Simulation summary

B3LYP predicts that Ta2AlC MAX phase [P63/mmc] has a volume of 15 Å³ per atom.

MS-B86bl predicts that Sr2CoPO6 [Fm-3m, cubic] has a formation energy per atom of -2.0 eV atom⁻¹.